* SrLi2InGe in I4mm: r2SCAN meta-GGA volume per atom 23.9 Å³/atom
* ScH3 in #225: HSE06 with spin–orbit coupling ratio of electrical conductivity to relaxation time at 300 K without doping 160 ×10¹⁸ per Ω m s, ratio of electrical conductivity to relaxation time at 600 K without doping 160 ×10¹⁸ per Ω m s, ratio of electrical conductivity to relaxation time at 900 K without doping 170 ×10¹⁸ per Ω m s
* ScAl5N6 in #156, +1.5% (0001) biaxial strain: DFT (PBEsol) frequency of the lowest Γ-point optical mode (negative values denote imaginary frequencies) 95.06 cm-1, κl,avg (300 K) 89.08 W m-1 K-1, κ_lat ⊥ c at 300 K 114.6 W m-1 K-1, average lattice thermal conductivity of the isotopically pure crystal at 300 K 89.15 W m-1 K-1
* NiNb2O6(110) slab in #136, terminated by 2 O over O, from the bulk band edges: HSE06 hybrid DFT valence band maximum below the vacuum level 8.43 eV
* Ra2PuS6 in P42/nmc: HSE06 hybrid DFT computed band gap 1.55 eV
* zinc-blende GaAs in F-43m, Si on Ga's site next to Sn on Ga's site: HSE06 hybrid DFT E_bind (Fermi level at the valence band maximum, > 0 is attractive) -0.27 eV, E_bind (Fermi level in the middle of the gap, > 0 is attractive) -0.27 eV, E_bind (Fermi level at the conduction band minimum, > 0 is attractive) -0.27 eV, E_bind (neutral pair from neutral constituents, > 0 is attractive) -0.27 eV
* CaMgVO4F in C2/c: r2SCAN meta-GGA (remark: elastically unstable) elastic constant C46 24.3 GPa
* Hg3BeTe4 in #121, point defect Va_Te: DD-RSH-CAM (remark: further charges may be stable) charge-state transition level (2+/0) referenced to the VBM 0.42 eV, charge-state transition level (2+/0) under the CBM 0.62 eV, charge-state transition level (0/2-) referenced to the VBM 0.95 eV, charge-state transition level (0/2-) under the CBM 0.09 eV
* ClF5(010) slab in #62: r2SCAN meta-GGA surface energy σ 0.01 J/m^2
* ZrFeCo4 in #216, -2.4% (001) biaxial strain: PBEsol+DMFT largest long-lived d-shell local moment in the paramagnetic state 2.517 Bohr magnetons, largest instantaneous d-shell moment m_inst 2.735 Bohr magnetons
* ZrTeS in #156: r²SCAN+rVV10 elastic constant C11 101 GPa, elastic constant C12 23.7 GPa, elastic constant C13 9.4 GPa, elastic constant C33 35.4 GPa, elastic constant C44 10.3 GPa, elastic constant C14 -3.1 GPa
* Ti4Ir5Al in P4/mmm: r2SCAN meta-GGA titanium 3d occupation number per atom 2.8, occupied Ti 3d band center relative to the Fermi level -3.33 eV, iridium 5d occupation number per atom 8.0, occupied Ir 5d band center relative to the Fermi level -3.90 eV, aluminum 3p occupation number per atom 2.3, occupied Al 3p band center relative to the Fermi level -5.07 eV
* Ca3Ir4Al7 in #12: r2SCAN meta-GGA Re(ε) at 633 nm -6.5, imaginary part of the dielectric constant at a wavelength of 633 nm 18
* Zr2MoIn(110) slab in #225: r2SCAN meta-GGA work function 4.24 eV
* PdInGe in #216: r2SCAN meta-GGA D(EF) 0.32 per eV per atom
* AgPS in #62, point defect Br_i: r²SCAN, against HSE06's band edges donor energy level below the bottom of the conduction band 0.38 eV, energy of the defect's acceptor level (E_VBM = 0) 0.87 eV, energy separation between the deepest defect level and the nearest band edge 0.38 eV